Calculations on the (101) surface of BaSrTi2O6 (space group P4/mmm, no. 123) (outermost layer half a plane of SrO, subsurface TiO2) with r²SCAN yield a surface formation energy of 1.18 J m⁻².
With r²SCAN, we obtain for the (110) surface of MnFe2Ru (space group P4/mmm, no. 123) a surface formation energy of 2.49 J m⁻².
With r²SCAN, we obtain for the (110) surface of Ni2NbSn (space group Fm-3m) (no spin) a surface formation energy of 1.45 J m⁻².
With r²SCAN, we obtain for the (111) surface of PbZr15O32 (space group P1) a surface formation energy of 1.16 J m⁻².